First-principles data

crystal, space group, method, result, experiment
Ga2 Te3, Cc, PET-OMat-S (machine-learned potential), E_f -0.3 eV per atom, "Ga2 Te3 (F-43m): formation enthalpy = -0.40006 eV/atom (298 K, calorimetry)"
Co4 Zn9, I-43m, "PBEsol, quasi-harmonic to first order", "average linear thermal expansion coefficient at room temperature (PBEsol) 14.7 ×10⁻⁶ K⁻¹; PBEsol mean coefficient of linear thermal expansion (CLTE) between 300 and 1000 K 15.3 ×10⁻⁶ K⁻¹; Grüneisen γ (PBEsol, 300 K) 1.70; thermal pressure coefficient αK_T at room temperature (PBEsol) 5.28 MPa/K", -
Ag1 K1 Pu1 Se2 Te1, P21/m, r²SCAN+rVV10, average volume of potassium atoms by Bader partitioning 21.4 Å3; average volume of silver atoms by Bader partitioning 20.9 Å3; average volume of plutonium atoms by Bader partitioning 20.5 Å3; average volume of tellurium atoms by Bader partitioning 42.9 Å3; average volume of selenium atoms by Bader partitioning 35.2 Å3, -
Co1 O4 Zn3, Pmn21, r²SCAN+U shifted to the HSE06 gap, refractive index in the long-wavelength limit 1.97; optical dielectric constant 3.89; index of refraction at 589 nm 2.10; static electronic birefringence 0.011; birefringence at a wavelength of 589 nm 0.014; absorption threshold for vertical transitions at α = 1 μm⁻¹ 2.38 eV, -